{"formula": "B19 WIr", "xc": "r²SCAN", "work of adhesion to MgO(001) (r2SCAN) [J/m²]": 0.48, "MgO(001) interface energy σ_int from r2SCAN DFT [J/m²]": 3.30, "W_adh/(2γ_film) on MgO(001) calculated with r²SCAN": 0.09}